Simulation summary

## NiSiP2 in P3m1, (11-20) surface, 6.9 Å film
r²SCAN+rVV10 results
DOS near EF (about ±0.2 eV): 0.522 states/eV per atom